1. CaIn₆Ga₂ (#12): r2SCAN (remark: metallic, and in good metals electrons carry most of the heat) K/G 4.01, longitudinal speed of sound 2.97 km s⁻¹, transverse speed of sound 1.29 km s⁻¹, Debye sound velocity vD 1.45 km s⁻¹, Debye temp. 148 K, κL,min 0.36 W/m·K
2. La₃Co₄Ni₂ (#12): r2SCAN (remark: metallic, and in good metals electrons carry most of the heat) K/G 2.85, longitudinal speed of sound 4.16 km s⁻¹, transverse speed of sound 2.03 km s⁻¹, Debye sound velocity vD 2.28 km s⁻¹, Debye temp. 252 K, κL,min 0.63 W/m·K
3. NpSe2Cl2 (C2/m): r2SCAN+rVV10 K/G 1.96, longitudinal speed of sound 2.46 km s⁻¹, transverse speed of sound 1.36 km s⁻¹, Debye sound velocity vD 1.51 km s⁻¹, Debye temp. 149 K, κL,min 0.31 W/m·K
4. Co₆OF₁₁ (#38): r2SCAN+U K/G 3.46, longitudinal speed of sound 5.93 km s⁻¹, transverse speed of sound 2.71 km s⁻¹, Debye sound velocity vD 3.05 km s⁻¹, Debye temp. 403 K, κL,min 1.2 W/m·K
5. ScHf₂Fe₄Si₄ (#12): r2SCAN (remark: metallic, and in good metals electrons carry most of the heat) K/G 1.44, longitudinal speed of sound 6.07 km s⁻¹, transverse speed of sound 3.65 km s⁻¹, Debye sound velocity vD 4.03 km s⁻¹, Debye temp. 491 K, κL,min 1.2 W/m·K
6. Y3PN5 (I4/mcm): r2SCAN (remark: metallic, and in good metals electrons carry most of the heat) K/G 2.06, longitudinal speed of sound 7.04 km s⁻¹, transverse speed of sound 3.82 km s⁻¹, Debye sound velocity vD 4.26 km s⁻¹, Debye temp. 552 K, κL,min 1.5 W/m·K
7. NiRh₂Zn (#119): r2SCAN (remark: metallic, and in good metals electrons carry most of the heat) K/G 2.67, longitudinal speed of sound 5.57 km s⁻¹, transverse speed of sound 2.78 km s⁻¹, Debye sound velocity vD 3.12 km s⁻¹, Debye temp. 398 K, κL,min 1.1 W/m·K
8. Ba2In2O5 (Pmm2): r2SCAN K/G 2.20, longitudinal speed of sound 5.21 km s⁻¹, transverse speed of sound 2.77 km s⁻¹, Debye sound velocity vD 3.10 km s⁻¹, Debye temp. 360 K, κL,min 0.91 W/m·K
9. SmIrSi₃ (#107): r2SCAN (remark: metallic, and in good metals electrons carry most of the heat) K/G 1.99, longitudinal speed of sound 5.30 km s⁻¹, transverse speed of sound 2.91 km s⁻¹, Debye sound velocity vD 3.24 km s⁻¹, Debye temp. 372 K, κL,min 0.92 W/m·K
10. CrRh₅Al₄ (#123): r2SCAN (remark: metallic, and in good metals electrons carry most of the heat) K/G 1.89, longitudinal speed of sound 6.44 km s⁻¹, transverse speed of sound 3.59 km s⁻¹, Debye sound velocity vD 3.99 km s⁻¹, Debye temp. 501 K, κL,min 1.3 W/m·K
11. BaAl₂(P₂O₇)₂ (#2): r2SCAN K/G 1.18, longitudinal speed of sound 6.66 km s⁻¹, transverse speed of sound 4.20 km s⁻¹, Debye sound velocity vD 4.62 km s⁻¹, Debye temp. 590 K, κL,min 1.5 W/m·K
12. CeRuB₂ (#62): r2SCAN (remark: metallic, and in good metals electrons carry most of the heat) K/G 2.08, longitudinal speed of sound 6.05 km s⁻¹, transverse speed of sound 3.28 km s⁻¹, Debye sound velocity vD 3.66 km s⁻¹, Debye temp. 465 K, κL,min 1.3 W/m·K
13. C8H11N4NaO8 (P-1): r2SCAN+rVV10 K/G 2.77, longitudinal speed of sound 4.46 km s⁻¹, transverse speed of sound 2.20 km s⁻¹, Debye sound velocity vD 2.47 km s⁻¹, Debye temp. 354 K, κL,min 1.1 W/m·K
14. Fe₃Co₂ (#166): r2SCAN (remark: metallic, and in good metals electrons carry most of the heat) K/G 1.82, longitudinal speed of sound 6.37 km s⁻¹, transverse speed of sound 3.59 km s⁻¹, Debye sound velocity vD 3.99 km s⁻¹, Debye temp. 527 K, κL,min 1.5 W/m·K
15. Hf4TaIn3 (I4/mmm): r2SCAN (remark: metallic, and in good metals electrons carry most of the heat) K/G 2.15, longitudinal speed of sound 3.91 km s⁻¹, transverse speed of sound 2.09 km s⁻¹, Debye sound velocity vD 2.34 km s⁻¹, Debye temp. 252 K, κL,min 0.59 W/m·K
16. C₄H₁₇B₁₁ (#11): r2SCAN+rVV10 K/G 1.99, longitudinal speed of sound 3.90 km s⁻¹, transverse speed of sound 2.14 km s⁻¹, Debye sound velocity vD 2.38 km s⁻¹, Debye temp. 348 K, κL,min 1.1 W/m·K
17. BiScSe₂ (#166): r2SCAN+rVV10 (remark: metallic, and in good metals electrons carry most of the heat) K/G 3.17, longitudinal speed of sound 3.61 km s⁻¹, transverse speed of sound 1.70 km s⁻¹, Debye sound velocity vD 1.92 km s⁻¹, Debye temp. 190 K, κL,min 0.43 W/m·K
18. TiNb₂Zn₆ (#191): r2SCAN (remark: metallic, and in good metals electrons carry most of the heat) K/G 1.46, longitudinal speed of sound 5.87 km s⁻¹, transverse speed of sound 3.51 km s⁻¹, Debye sound velocity vD 3.89 km s⁻¹, Debye temp. 468 K, κL,min 1.2 W/m·K
19. Sr5Bi3O12 (P-1): r2SCAN (remark: metallic, and in good metals electrons carry most of the heat) K/G 2.07, longitudinal speed of sound 5.22 km s⁻¹, transverse speed of sound 2.83 km s⁻¹, Debye sound velocity vD 3.16 km s⁻¹, Debye temp. 378 K, κL,min 0.98 W/m·K
20. Hf3PN (Cmcm): r2SCAN (remark: metallic, and in good metals electrons carry most of the heat) K/G 1.62, longitudinal speed of sound 5.31 km s⁻¹, transverse speed of sound 3.09 km s⁻¹, Debye sound velocity vD 3.43 km s⁻¹, Debye temp. 411 K, κL,min 1.0 W/m·K
21. DyRu2P2 (I4/mmm): r2SCAN (remark: metallic, and in good metals electrons carry most of the heat) K/G 1.63, longitudinal speed of sound 5.94 km s⁻¹, transverse speed of sound 3.45 km s⁻¹, Debye sound velocity vD 3.83 km s⁻¹, Debye temp. 458 K, κL,min 1.2 W/m·K
22. Sc₂Ir₅SiB₂ (#127): r2SCAN (remark: metallic, and in good metals electrons carry most of the heat) K/G 1.96, longitudinal speed of sound 5.66 km s⁻¹, transverse speed of sound 3.12 km s⁻¹, Debye sound velocity vD 3.47 km s⁻¹, Debye temp. 439 K, κL,min 1.2 W/m·K
23. Cu₆InGe (#187): r2SCAN (remark: metallic, and in good metals electrons carry most of the heat) K/G 2.83, longitudinal speed of sound 4.66 km s⁻¹, transverse speed of sound 2.28 km s⁻¹, Debye sound velocity vD 2.56 km s⁻¹, Debye temp. 323 K, κL,min 0.92 W/m·K
24. Sc₃Mn₄Ge₄ (#71): r2SCAN (remark: metallic, and in good metals electrons carry most of the heat) K/G 1.59, longitudinal speed of sound 5.43 km s⁻¹, transverse speed of sound 3.17 km s⁻¹, Debye sound velocity vD 3.52 km s⁻¹, Debye temp. 407 K, κL,min 0.99 W/m·K